{"formula": "melt-quenched amorphous Al₂O₃–SiO₂–Ta₂O₅ (41.9 mol% Al₂O₃, 38.7 mol% SiO₂, 19.4 mol% Ta₂O₅)", "xc": "r²SCAN", "remark": "a learned potential made the glass", "formation energy per atom [eV/atom]": -3.012}
{"formula": "melt-quenched amorphous Si₀.₇₅Y₀.₂₅O₁.₄₈N₀.₂₆", "xc": "r²SCAN", "remark": "a learned potential made the glass", "formation energy per atom [eV/atom]": -2.798}